- AgCu₃Rh₂ [P4/mmm]: PBEsol+DMFT electronic heat capacity coefficient γ 27.804 mJ/(mol K²)
- Ga₄PdSc₅ [P4/mmm]: PBEsol+DMFT electronic heat capacity coefficient γ 9.29 mJ/(mol K²)
- FeIr₈ [I4/mmm]: PBEsol+DMFT electronic heat capacity coefficient γ 27.594 mJ/(mol K²)
- AlGaTi [I4₁/amd]: PBEsol+DMFT electronic heat capacity coefficient γ 2.670 mJ/(mol K²)